Simulation summary

In4Al2AsSb5 (P3m1), +1% biaxial strain in the (0001) plane / DFT (r2SCAN) / E_strained − E_unstrained: 2.032 meV per atom / mean in-plane stress σ_∥ (positive = tensile): 0.997 GPa
Tl3BS3 (P21/m) / DFT (r2SCAN) / ρ: 6.57 g/cm^3 / energy relative to the most stable decomposition products: -17 meV per atom / cohesive energy: 3.56 eV per atom
MgInBr₃ (Pnma) / HSE06+D3 / theoretical VBM–CBM gap: 2.34 eV
CsPuF₅ (C2/c) / r²SCAN shifted to the HSE06 gap / refractive index at 589 nm at 10° to the c axis: 1.38 / n_b(589 nm): 1.42 / index of refraction at 589 nm approximately perpendicular to the bc-plane: 1.43
K₂ZnSiTe₄ (I4̄2m) / r²SCAN+rVV10 / E above hull: 0.0 meV per atom / cohesive energy: 3.03 eV per atom / ρ: 4.56 g/cm^3 / energy of formation including the spin-orbit interaction: -0.730 eV per atom
Rb₂Hg₂SnI₄ (I4/mmm) / r²SCAN+rVV10 / color coordinate L*: 59 / redness (a*): -3 / yellowness (b*): 5 / CIE 1976 a,b chroma: 6
Li2PuSbS4 (P2/m) / r²SCAN shifted to the HSE06 gap / theoretical absorption onset relative to the band gap: 0.36 eV / optical absorption edge at 10 μm⁻¹ (direct transitions only): 3.12 eV / absorption coefficient at 589 nm from direct transitions: 1.4 per μm / limiting efficiency of a 0.5-micrometre-thick solar cell based on the direct absorption spectrum: 15.8 %
PrCuCd (P6̄2m) / DFT (r2SCAN) / ħω_p: 3.68 eV / rms Fermi velocity ⟨v_F²⟩^(1/2): 3.59 ×10⁵ m/s / product of resistivity and mean free path: 14.5 ×10⁻¹⁶ Ω m² / minimum unscreened plasma frequency: 3.24 eV / ω_p,max: 4.43 eV / product of bulk resistivity and mean free path (ρ_0λ) along the optimal axis: 10.1 ×10⁻¹⁶ Ω m²
TlPmMo₂O₈ (P4/nnc) / hybrid DFT (HSE06) (remark: 4f levels left out) / theoretical VBM–CBM gap: 4.58 eV
BaSrCrNbO₆ (F4̄3m) / PBEsol+U (remark: not the ground state) / largest local spin magnetic moment μ_spin: 2.475 μ_B
TiPd₃In (C2/m) / DFT (r2SCAN) / Ti-3d N(E_F) per eV per Ti atom: 0.86 / Pd-4d N(E_F) per eV per Pd atom: 0.15 / In-5s N(E_F) per eV per In atom: 0.052 / In-5p N(E_F) per eV per In atom: 0.28
UCuBi2 (P4/nmm) / SevenNet-0 (machine-learned potential) (remark: not the ground state) / bulk modulus B: 67 GPa